DFT results

According to DFT (PBEsol), GeO4Pb2 [Pmc21, #26] has a unit cell volume of 478.8 Å³ and a number of formula units Z of 4.